Computed values

According to SevenNet-l3i5 (machine-learned potential), In3Sc2Au2Zn (space group P-4m2) has a c44 of 4.46 GPa, an isotropic Poisson ratio (VRH) of 0.444, a longitudinal sound velocity v_l (polycrystalline) of 3.099 km/s, an isotropic aggregate V_S of 0.982 km/s and a θ_D from the mean sound velocity of 122.5 K. According to rigid-ion Morse (force field), MgSiO3 post-perovskite (space group Cmcm) has a Voigt–Reuss–Hill shear modulus of 79.04 GPa, a VRH Young's modulus of 211.3 GPa, an isotropic Poisson ratio (VRH) of 0.337, a longitudinal sound velocity v_l (polycrystalline) of 9.155 km/s, an isotropic aggregate V_S of 4.541 km/s and a θ_D from the mean sound velocity of 737.8 K. As measured, MgSiO3 (bridgmanite, Pnma) has a transverse speed of sound of 6.69 km/s. As measured, MgSiO3 (enstatite, Pbca) has a Poisson's ratio of 0.22 and a Debye temperature of 734 K (298 K, from elastic constants). As measured, MgSiO3 (orthorhombic perovskite, Pnma) has a shear modulus of 184 GPa. As measured, MgSiO3 (orthorhombic) has a longitudinal speed of sound of 8.078 km/s (single crystal, 298 K, Hill average from single-crystal elastic constants, Brillouin scattering). As measured, MgSiO3 (phase not stated) has a Young's modulus of 90 GPa (ceramic). According to r²SCAN with HSE06 band edges, the N self-interstitial (N_i) in SrMg2N2 (space group P-3m1) (under the most favorable growth conditions for the defect) has a defect formation energy of the 0 charge state for E_F at the valence band edge of 3.04 eV and a defect formation energy of the -1 charge state for E_F at the valence band edge of 4.86 eV. According to r2SCAN meta-GGA, Sc3MgRu2 (space group P4/mmm) has a phonon cutoff energy of 39 meV. At the r²SCAN+rVV10 level, BaSrS2 (space group P4/mmm) shows an average electron effective mass of 0.44 m₀. At the r2SCAN meta-GGA level, Ca5Pt2Sn (space group I4/mcm) shows a free-carrier plasma frequency of 2.27 eV, a square root of the mean-square Fermi velocity of 3.21 ×10⁵ m/s, a ρ·λ of 33.4 ×10⁻¹⁶ Ω m², a min. plasma freq. of 1.99 eV, a ħω_p (max) of 2.40 eV and a resistivity scaling figure of merit ρλ for the best axis of 31.2 ×10⁻¹⁶ Ω m². At the r2SCAN meta-GGA level, Fe3Co2Rh (space group P4/mmm) shows a bulk modulus B_0 of 202 GPa. According to r²SCAN+rVV10, melt-quenched amorphous SnO2-Ga2O3-In2O3-ZnO (16.7 mol% Ga2O3, 12.3 mol% ZnO and 6.8 mol% In2O3, balance SnO2) (remark: a learned potential made the glass; this method failed its lab check; its conductivities tend to be low) has an Allen-Feldman thermal conductivity at 100 K of 0.441 W/mK, an Allen-Feldman thermal conductivity at 150 K of 0.589 W/mK, an Allen-Feldman thermal conductivity at 200 K of 0.691 W/mK, an Allen-Feldman thermal conductivity at 250 K of 0.763 W/mK, an Allen-Feldman thermal conductivity at 400 K of 0.877 W/mK and an Allen-Feldman thermal conductivity at 500 K of 0.911 W/mK. At the SevenNet-l3i5 (machine-learned potential) level, LaYCN2O2 (space group P3m1) shows a Voigt–Reuss–Hill shear modulus of 28.56 GPa, a VRH Young's modulus of 78.84 GPa, a c11 of 153.9 GPa, a c12 of 77.98 GPa, a c13 of 82.97 GPa and a c33 of 199.4 GPa. At the HSE06, as a correction to r²SCAN+rVV10 level, the (110) surface of ZnPo (space group F-43m) shows a surface HSE06-calculated ionization energy (IE) of 5.06 eV and a HSE06 electron affinity of the most stable surface of 4.53 eV. According to r2SCAN meta-GGA, Ca3IrAg2 (space group Cmmm) has a CIE 1976 lightness of 84, a CIELAB a* (+ red, − green) of -1, a b* (CIELAB color) of 9 and a colour coordinate C* (CIELAB) of 9. According to r2SCAN meta-GGA, VCr8(100) (space group I4/mmm) (12.7 Å slab) (remark: doubtful: a missing or small moment may come from starting with too little spin, or none) has a separation of the closest pair of atoms of 2.233 Å. According to r2SCAN meta-GGA, a neutral Rh vacancy in TaRhGe (space group Pnma) (Rh-rich) has an unrelaxed defect formation energy of 2.50 eV and a change in total magnetic moment of 0.0 μB. At the r²SCAN+rVV10 level, RbSrI2Br (space group P4/mmm) shows an electron eff. mass (ab plane) of 0.39 m₀ and an electron mass parallel to the c-axis of 0.38 m₀. According to r2SCAN meta-GGA, AuBiAs2 (space group C2/m) has an interband ε_2 at 0.5 eV of 36, an interband ε_2 at 0.75 eV of 31, an interband ε_2 at 1 eV of 33, an interband ε_2 at 1.25 eV of 30, an interband ε_2 at 1.5 eV of 24 and an interband ε_2 at 2 eV of 18. According to HSE06+SOC, electrons in Ag2BiScS4 (space group P2/m) has a Seebeck coefficient α for a doping density of 1e+18/cm³ at 300 K of -440 uV/K, a Seebeck coefficient α for a doping density of 1e+19/cm³ at 300 K of -251 uV/K, a Seebeck coefficient α for a doping density of 1e+20/cm³ at 300 K of -117 uV/K and a Seebeck coefficient α for a doping density of 1e+21/cm³ at 300 K of -55 uV/K. According to r2SCAN meta-GGA, Gd3InS6 (space group Pnnm) has a total magnetic moment per atom of 0.0 μB per atom. At the r2SCAN meta-GGA level, Mg2MnAu8 (space group C2/m) shows a density of states at the Fermi energy of 0.26 per eV per atom. According to r2SCAN meta-GGA, Ti8Nb2Ir (space group C2/m) has a Nb-projected spin moment magnitude from a calculation with spin-orbit coupling of 0.28 μB. According to r2SCAN meta-GGA, Bi(TeO3)F (space group Pca21) has a theoretical min. direct gap (incl. SOC) of 3.33 eV. At the r²SCAN shifted to the HSE06 gap level, Gd3AcV4O16 (space group C222) shows a long-wavelength refractive index of 2.03, an electronic part of the relative permittivity (ε_el) of 4.11, a refractive index n (λ = 589 nm) of 2.08, a birefringence Δn at long wavelengths of 0.158, a birefringence at 589 nm of 0.172 and an Abbe number (ν_d) of 28. At the r2SCAN meta-GGA level, BaTiTeO6 (space group P-31c) shows a static k value of 13. According to r²SCAN+rVV10, K2CaTe2 (space group Ibam) has a volume of 42 Å³/atom. According to r2SCAN meta-GGA, PbNp2O8 (space group C2/m) has a Pb 6s PDOS per atom integrated over occupied states of 1.8, a VBM-referenced center of mass of the occupied Pb 6s partial DOS of -5.17 eV, a Pb 6p PDOS per atom integrated over occupied states of 0.7, a VBM-referenced center of mass of the occupied Pb 6p partial DOS of -3.38 eV, a Np 6d PDOS per atom integrated over occupied states of 1.6 and a VBM-referenced center of mass of the occupied Np 6d partial DOS of -3.79 eV.